Calculations on Na2Dy2B2TeO10 (P21/c) with r²SCAN yield a cell volume V (34 atoms) of 409.0 Å³ and a volume per atom of 12.03 Å³.

Calculations on ZrMo2C2 (Immm) with PBEsol yield a cell volume V (Z = 2) of 131.0 Å³ and a volume per atom of 13.10 Å³.

Calculations on BaMn2Al9 (P6/mmm) with r²SCAN yield a cell volume V (Z = 1) of 224.9 Å³.

Calculations on CuAuSn (I4/mmm) with PBEsol yield a cell volume V of 212.9 Å³ and a number of atoms in the cell of 12.

With HSE06, we obtain for Li2Si (R-3m) a cell volume V (hexagonal axes, Z = 6) of 298.1 Å³.

Calculations on tungsten carbide (Fm-3m) with PET-OMAD-S (machine-learned potential) yield a cell volume V of 82.24 Å³ and a number of formula units Z of 4.

With r²SCAN, we obtain for Ruddlesden–Popper Ba3Zr2O7 a cell volume V of 386.2 Å³ and a number of formula units Z of 2.

Calculations on Hf3PbC (Cmcm) with HSE12s yield a cell volume V of 376.3 Å³ and a number of formula units Z of 4.

Calculations on YbPt5 (Cm) with PET-OMat-S (machine-learned potential) yield a cell volume V (Z = 2) of 209.4 Å³.

With PET-OMat-S (machine-learned potential), we obtain for Ba2MgBi2 (Cmc21) a cell volume V of 829.1 Å³ and a number of formula units Z of 4.

With r²SCAN, we obtain for Cs2Li2TiO4 (P-1) a cell volume V (Z = 2) of 307.1 Å³.

With LDA, we obtain for Pb4S2SeTe (Pm) a cell volume V of 220.9 Å³ and a number of atoms in the cell of 8.

With rev-vdW-DF2, we obtain for SnMoS4 (P-6m2) a cell volume V of 119.9 Å³ and a number of atoms in the cell of 6.

With SevenNet-0 (machine-learned potential), we obtain for Co2NiPtCu4 (P4mm) a cell volume V (8 atoms) of 95.48 Å³ and a volume per atom of 11.94 Å³.

Calculations on Zn2Hg2SeTe3 (Cm) with Stillinger-Weber (force field) yield a cell volume V of 472.9 Å³ and a number of formula units Z of 2.

With r²SCAN, we obtain for CrPt4Au3 (I4/mmm) a cell volume V (16 atoms) of 255.1 Å³.

With PBE, we obtain for Al3PAs2 (I-4m2) a cell volume V of 271.3 Å³ and a number of atoms in the cell of 12.

Calculations on CaYZn4 (F-43m) with LDA yield a cell volume V of 425.3 Å³ and a number of formula units Z of 4.

Calculations on silver(I,III) oxide (R3m) with PBEsol yield a cell volume V (hexagonal axes) of 90.81 Å³, a number of atoms in the cell of 6 and a volume per atom of 15.13 Å³.

With r²SCAN+rVV10+SOC, we obtain for SrH2S2 (P-3m1) a cell volume V of 108.0 Å³ and a number of formula units Z of 1.

With r²SCAN, we obtain for BaBe3O4 (P-62c) a cell volume V (16 atoms) of 172.6 Å³.

Calculations on Hg3Ge3Si5O17 (C2) with r²SCAN yield a cell volume V (Z = 4) of 1832 Å³.

With r²SCAN+SOC, we obtain for SrIrGe3 (Fmm2) a cell volume V of 405.0 Å³ and a number of formula units Z of 4.

With r²SCAN, we obtain for La2Ni4CuSi3 (P-4m2) a cell volume V (Z = 1) of 160.8 Å³.